DFT results

## WAlInO₆ in P3̄1c, +1.2% biaxial strain in the (11-20) plane
r2SCAN results
strain normal to the (11-20) plane: -0.881 %